Computed values

Cr in Im-3m by DFT-PBE → site-resolved spin magnetic moment of Cr 1.02 Bohr magnetons [experiment: ordered moment = 0.62 μB (bcc, for Cr, 4.2 K, peak amplitude of incommensurate spin-density wave, neutron scattering)]